- Cd2SnSiN4 in Pmn21, #31: HSE magnetic moment 0.00 μB/formula unit
- intermetallic Hf3In4 in P4/mbm, #127: GGA-PBEsol magnetic moment 0.00 μB/formula unit
- lanthanum palladium manganese germanide (LaPdMnGe2) in F222, #22: HISS (remark: another spin order may be lower) total spin moment 4.47 μB/formula unit
- FePO4 in P-42c, #112: r2SCAN+U total magnetization 0.00 μB per formula unit